Computed values

Q: What does rVV10 give for BS (P$\bar{3}$m1)?
A: The unit cell volume is 56.21 Å³ and the number of formula units Z is 2.

Q: What does r2SCAN+D4 give for AgSe$_2$O$_5$ (C2/c)?
A: The cell volume V (Z = 4) is 484.6 Å³.

Q: What does r2SCAN+rVV10 give for C$_{12}$H$_{11}$FeNO$_5$S (P$\bar{1}$)?
A: The cell volume V is 626.8 Å³ and the number of atoms in the cell is 62.

Task: estimate the r2SCAN meta-GGA result for Si (C2/m).
Answer: unit cell volume 2036 Å³ and number of atoms in the cell 100

Task: estimate the MACE-MPA-0 (machine-learned potential) result for FeCo$_3$Pd$_3$ (R3m).
Answer: cell volume V (hexagonal axes) 279.7 Å³ and number of formula units Z 3

Q: What does DFT-LDA give for In$_3$NAs$_2$ (P3m1)?
A: The conventional cell volume is 138.9 Å³, the number of atoms in the cell is 6 and the volume per atom is 23.15 Å³.

Task: estimate the GGA-PBEsol result for Sc$_2$MnNi$_2$ (Immm) (remark: not the ground state).
Answer: unit cell volume (10 atoms) 153.0 Å³ and volume per atom 15.30 Å³

Task: estimate the GGA-PBEsol result for Al$_2$GaP$_2$As (P3m1).
Answer: cell volume (Z = 1) 126.9 Å³ and volume per atom 21.14 Å³

Task: estimate the PET-OMAD-S (machine-learned potential) result for ordered Mo$_{0.5}$W$_{0.5}$Se$_3$ (P4mm) (remark: doubtful: it relaxed to a cell whose proportions differ from the given one's by over 8%).
Answer: cell volume V 256.7 Å³ and number of atoms in the cell 8

Task: estimate the AM05 result for HgS (P4$_2$/mnm).
Answer: volume of the unit cell 218.0 Å³, number of atoms in the cell 8 and volume per atom 27.26 Å³

Task: estimate the r2SCAN+rVV10 result for Bi2Si3O9 (P63/m).
Answer: unit cell volume (Z = 2) 377.7 Å³ and volume per atom 13.49 Å³

Task: estimate the r2SCAN meta-GGA result for Heusler MgNi$_2$Sb.
Answer: cell volume V (16 atoms) 228.1 Å³

Task: estimate the GFN1-xTB (tight binding) result for SnSi$_6$C$_3$ (Cm).
Answer: unit cell volume 286.0 Å³ and number of atoms in the cell 20

Task: estimate the r2SCAN meta-GGA result for RuCu$_7$ (Fm$\bar{3}$m).
Answer: cell volume 379.7 Å³ and number of formula units Z 4

Q: What does GGA-PBE give for Fe$_3$Sn (Fm$\bar{3}$m)?
A: The unit cell volume (Z = 4) is 218.7 Å³ and the volume per atom is 13.67 Å³.

Task: estimate the GGA-PBEsol result for SrPbAsI (Pmm2).
Answer: unit-cell volume (Z = 1) 178.7 Å³